crystal, space group, method, remark, result
Mn4VO5, "C2/m, no. 12", r²SCAN+U, -, magnetic moment 0.00 μB per formula unit
Mn2FeTe3, "R32, no. 155", PBE, another spin order may be lower, net magnetic moment 9.59 μB per formula unit
Ti3Fe5, "Im-3m, no. 229", PW91, another spin order may be lower, magnetic moment 4.28 μB per formula unit
Eu4CdSTe4, "R3m, no. 160", PBEsol, another spin order may be lower, net moment per formula unit 27.94 μB